Simulation summary

With r2SCAN, we obtain for Ti₃Pd₄Al₂ (C2/m) a total spin moment of 0.00 μB/formula unit.
With rev-vdW-DF2, we obtain for AlAsS4 (I-4) a total spin moment of 0.00 μB/formula unit.
With r²SCAN+U, we obtain for CaNi₂O₃(O₂) (Pmmn) a total spin moment of 0.00 μB/formula unit.
With r²SCAN+rVV10, we obtain for K₃ReH₆ (Fm-3m) a total spin moment of 0.00 μB/formula unit.
Calculations on MgTeO₄ (P2/c) with r²SCAN+rVV10 yield a total spin moment of 0.00 μB/formula unit.
With r²SCAN+rVV10, we obtain for Tl₂ReCl₆ (Fm-3m) a total spin moment of 0.00 μB/formula unit.
With SCAN, we obtain for H2NiO2 (C2/m) a total spin moment of 0.00 μB/formula unit.
With HSE06, we obtain for Ir₅RhCo₈ (C2) (remark: another spin order may be lower) a total spin moment of 18.45 μB/formula unit.
Calculations on Ca2Pd2Ge (Fdd2) with r2SCAN yield a total spin moment of 0.00 μB/formula unit.
With PBEsol, we obtain for MnBi (manganese bismuth) (P6₃/mmc) a total spin moment of 3.40 μB/formula unit.
With r2SCAN, we obtain for AgNiCl₃ (R3c) a total spin moment of 0.00 μB/formula unit.
Calculations on FeCo3Al4 (Im-3m) with r2SCAN yield a total spin moment of 0.00 μB/formula unit.
Calculations on CuAu-type NiPt with OFR2 yield a total spin moment of 1.1 μB/formula unit.
With r²SCAN+rVV10, we obtain for KSeO₂F (potassium fluoroselenite) (Pnma) a total spin moment of 0.00 μB/formula unit.
With r2SCAN, we obtain for K₂Li₁₂S₇ (P-6) a total spin moment of 0.00 μB/formula unit.
Calculations on V3CrSe8 (R-3m) with HSE03 (remark: doubtful: the cells may be in different spin or electronic states, so their differences needn't come from the stated change) yield a total spin moment of 5.47 μB/formula unit.
With r2SCAN, we obtain for FeZn (P4/mmm) a total spin moment of 2.52 μB/formula unit.
Calculations on Cu₃TaTe₄ (copper tantalum telluride) (P-43m) with r²SCAN+rVV10 yield a total spin moment of 0.00 μB/formula unit.
Calculations on Gd₄Cr₄SiO₂₀ (C2/m) with r2SCAN (remark: the magnetic order is undecided) yield a total spin moment of 0.00 μB/formula unit.
With r²SCAN+D4, we obtain for marcasite iron ditelluride (Pnnm) a total spin moment of 0.00 μB/formula unit.
With r2SCAN, we obtain for MgRh₂Tl (P4/mmm) a total spin moment of 0.00 μB/formula unit.
With r²SCAN+U, we obtain for wadsleyite-type manganese orthogermanate a total spin moment of 0.00 μB/formula unit.
With r2SCAN, we obtain for FeCo₂B (Pnma) a total spin moment of 5.54 μB/formula unit.
Calculations on VCoB₂ (Pnma) with r2SCAN yield a total spin moment of 0.00 μB/formula unit.